DFT results

schafarzikite-type zinc antimonite, temperature: 900, carriers: holes, doping: 19 by AMSET, without screening, in r²SCAN with spin-orbit coupling => AMSET-calculated hole mobility μh at 900 K 1 cm² V⁻¹ s⁻¹, p-type Seebeck coefficient S (10¹⁹ cm⁻³, 900 K, AMSET) 610 uV/K, maximum p-type power factor at 900 K from AMSET 3.4 μW/(cm K²)